First-principles data

HSE06 gives As2P (C2/m) an electronic part of the relative permittivity (ε_el) of 9.44, a refractive index n of 3.07, a birefringence of 0.711, a sub-bandgap reflectance of 0.259 and an α_e of 13.6 Å³ per formula unit.
r2SCAN predicts that HfZrC (P3m1) has a heat of formation of -0.70 eV per atom.
r2SCAN+rVV10 gives the SrF2(111)/Ir(111) interface (remark: this method failed a lab check: a work of adhesion's change between two substrates) an interfacial work of separation of 0.54 J/m2, a work of adhesion (lesser of the work of separation and twice the metal surface energy) of 0.54 J/m2 and an equilibrium wetting angle θ_eq of 144 °.
r2SCAN+rVV10 gives beta-HfNI a 298 K rms displacement ⟨u_c²⟩^(1/2) of hafnium atoms of 0.073 angstrom, a root mean square atomic displacement (Hf, ⊥ c, 298 K) of 0.063 angstrom, a 298 K rms displacement ⟨u_c²⟩^(1/2) of nitrogen atoms of 0.078 angstrom, a root mean square atomic displacement (N, ⊥ c, 298 K) of 0.074 angstrom, a 298 K rms displacement ⟨u_c²⟩^(1/2) of iodine atoms of 0.089 angstrom and a root mean square atomic displacement (I, ⊥ c, 298 K) of 0.083 angstrom.